Computed values

Q: What does DFT-r2SCAN give for Fe$_{4}$GaPb (space group No. 38)?
A: The volume of the unit cell is 586.4 Å³, the number of formula units Z is 6 and the volume per atom is 16.29 Å³.

Q: What does DFT-r2SCAN give for Sr$_{3}$Zn$_{3}$Al (space group No. 12)?
A: The unit cell volume is 791.3 Å³ and the number of formula units Z is 4.

Q: What does DFT-r2SCAN give for Ti$_{4}$Ge$_{2}$N$_{3}$ (space group No. 194)?
A: The unit cell volume is 214.6 Å³ and the number of formula units Z is 2.

Task: estimate the DFT-r2SCAN result for CuSnO$_{3}$ (space group No. 9).
Answer: unit cell volume (Z = 4) 223.4 Å³ and volume per atom 11.17 Å³

Task: estimate the DFT-r2SCAN result for CeCuOS (space group No. 129).
Answer: unit cell volume 130.2 Å³, number of atoms in the cell 8 and volume per atom 16.27 Å³

Q: What does DFT-PBEsol give for GdSi (space group No. 62)?
A: The volume of the conventional unit cell (Z = 4) is 172.2 Å³.

Q: What does DFT-r2SCAN give for CaAg$_{6}$Ge$_{2}$ (space group No. 123)?
A: The unit cell volume (9 atoms) is 171.7 Å³ and the volume per atom is 19.08 Å³.

Task: estimate the PET-OMat-S (machine-learned potential) result for Y$_{3}$P$_{2}$Bi (space group No. 164).
Answer: volume of the conventional unit cell 304.4 Å³, number of atoms in the cell 12 and volume per atom 25.36 Å³

Q: What does PBE+U give for Sr$_{4}$La$_{2}$Mn$_{6}$O$_{13}$ (space group No. 69)?
A: The unit cell volume (100 atoms) is 1542 Å³.

Q: What does DFT-r2SCAN give for Ti9Ni2Ru18B8 (space group P4/mbm)?
A: The cell volume (74 atoms) is 909.5 Å³ and the volume per atom is 12.29 Å³.

Task: estimate the optB88-vdW result for Ag$_{2}$MgGeSeTe$_{3}$ (space group No. 8).
Answer: cell volume 508.4 Å³ and number of atoms in the cell 16

Task: estimate the EAM (force field) result for PdFe$_{2}$ (space group No. 71) (remark: doubtful: it relaxed to a cell whose proportions differ from the given one's by over 8%).
Answer: unit cell volume (6 atoms) 74.91 Å³ and volume per atom 12.49 Å³